Calculated properties

* TaNiPt (Pbcm), temperature: 1600: PET-MAD, by heating in classical dynamics temperature of the first symmetry change of the time-averaged structure in molecular dynamics with a universal interatomic potential 150 K